Calculated properties

SnCs (P-43n); r²SCAN; unit cell volume: 3169 Å³; number of formula units Z: 32
SnY (Cmcm); r²SCAN; cell volume V (Z = 4): 220.3 Å³